DFT results

We ran PBEsol on TaMnPt6 [P4/mmm] and found that its volume per atom is 15 A^3/atom.
When TaSnGaS$_{5}$ [P1, no. 1] is calculated with r2SCAN+rVV10, the volume per atom is 23 A^3/atom.
When FeSbO$_{4}$ [P2$_{1}$/c, no. 14] is calculated with r2SCAN+U, the highest magnetic moment on any atom is 4.03 μ_B, the saturation magnetization is 0.00 T and the energy of the lowest non-ferromagnetic order relative to the ferromagnetic state is -80 meV per magnetic atom.
We ran r2SCAN on Ca2Ni12Si7 [P-6] and found that its Drude plasma energy ħΩ_p is 2.52 eV, its RMS Fermi velocity is 2.31 ×10⁵ m/s, its ρ$_{0λ}$ product is 19.7 ×10⁻¹⁶ Ω m², its lowest free-carrier plasma energy is 2.01 eV, its plasma frequency along the direction where it is highest is 3.31 eV and its ρλ product along the best axis is 12.4 ×10⁻¹⁶ Ω m².
Experiment gives KGe (P-43n) a density of 2.78 g/cm³ (cubic). When KGe [P-43n, no. 218] is calculated with r2SCAN, the D$_{calc}$ is 2.85 g cm⁻³, the energy above the convex hull of competing phases is -218 meV atom⁻¹ and the cohesive energy is 2.66 eV/atom.
When Si$_{3}$P$_{4}$ [I-42m, no. 121] (temperature: 300) is calculated with Boltzmann equation in the hybrid HSE06, the orientation-averaged phonon thermal conductivity at 300 K calculated with the HSE06 hybrid functional is 35.01 W/m-K, the lattice contribution to the thermal conductivity at 300 K, minimized over direction (Boltzmann equation, HSE06 hybrid functional) is 33.42 W/m-K, the κ$_{ph}$ anisotropy ratio (max/min, 300 K, HSE06-BTE) is 1.14, the average phonon broadening relative to mode frequency at 300 K from the BTE with the HSE06 hybrid functional is 0.38 % and the relative coherence contribution to the lattice thermal conductivity at 300 K (BTE, HSE06) is 0.30 %.
When Sn$_{6}$Nb$_{6}$Y [Immm, no. 71] is calculated with r2SCAN, the Drude plasma energy ħΩ_p is 2.35 eV, the RMS Fermi velocity is 4.26 ×10⁵ m/s, the ρ$_{0λ}$ product is 40.5 ×10⁻¹⁶ Ω m², the lowest free-carrier plasma energy is 2.27 eV, the plasma frequency along the direction where it is highest is 2.48 eV and the ρλ product along the best axis is 34.0 ×10⁻¹⁶ Ω m².
When IrNiAgF$_{6}$ [P-31c, no. 163] is calculated with r2SCAN+U, the Pugh's ratio B/G is 3.58, the longitudinal sound velocity is 3.56 km s⁻¹, the v$_{t}$ is 1.61 km s⁻¹, the mean sound velocity v$_{m}$ is 1.81 km s⁻¹, the T$_{D}$ is 223 K and the minimal lattice thermal conductivity (k$_{min}$) is 0.64 W/m-K.